Calculated properties

With DFT-r2SCAN, we obtain for CdBeS2 (I-42d) a bulk modulus of 76 GPa.